DFT results

compound; space group; method; result
ordered Rb0.5Li0.5FeO2; P-62c; r2SCAN+U; calculated energy band gap 3.67 eV
Y3Al4Sn2; C2/m; DFT (r2SCAN); "intraband plasma frequency 3.58 eV; root mean square (RMS) electron velocity on the Fermi surface 5.74 ×10⁵ m/s; ρ_0 × λ 24.0 ×10⁻¹⁶ Ω m²; lowest plasma frequency ω_p 3.01 eV; plasma frequency along the direction where it is highest 4.02 eV; product of bulk resistivity and mean free path (ρ_0λ) along the optimal axis 20.3 ×10⁻¹⁶ Ω m²"